Simulation summary

| Compound | Space group | Functional | Rms displacement along one axis at 298 K (Sr) [Å] | Rms displacement along one axis at 298 K (Mn) [Å] | Rms displacement along one axis at 298 K (W) [Å] | Rms displacement along one axis at 298 K (O) [Å] |
|---|---|---|---|---|---|---|
| Sr2MnWO6 | P21/c | r2SCAN+U | 0.090 | 0.074 | 0.060 | 0.094 |